Calculated properties

VRu3 in Pmm2 / r2SCAN / volume of the unit cell (4 atoms) 53.76 Å³
CuAl intermetallic in Pm-3m / PBEsol / volume of the unit cell 25.87 Å³ / number of atoms in the cell 2
Si₇C in P-43m / PBE / volume of the unit cell 140.1 Å³ / number of atoms in the cell 8 / volume per atom 17.52 Å³
cesium lithium sulfate (CsLiSO₄) in Pna2₁ / r2SCAN0 / volume of the unit cell 448.3 Å³ / number of atoms in the cell 28 / volume per atom 16.01 Å³
FePd2Au in P4/mmm / OFR2 / volume of the unit cell 58.60 Å³ / number of formula units Z 1
lead mercury selenide PbHgSe₂ in P3m1 / r2SCAN+D3(BJ) / volume of the unit cell (8 atoms) 258.1 Å³ / volume per atom 32.26 Å³
AuCd-type IrMo / r2SCAN / volume of the unit cell (4 atoms) 59.17 Å³
vanadium molybdenum nitride VMo₃N₄ in P-6m2 / PET-OMAD-S (machine-learned potential) / volume of the unit cell 76.04 Å³ / number of atoms in the cell 8